{"formula": "Ta2RuAu", "sg": "P4/nmm, no. 129", "xc": "PET-MAD, harmonic, on a structure that the potential relaxed and DFT didn't", "ratio of the lowest phonon gap's upper edge to its lower (1 if there is no gap) by a learned potential": 1, "zero-point energy by a learned potential [meV per atom]": 22.8, "vibrational entropy at 298 K by a learned potential [J/(mol K)]": 165.2}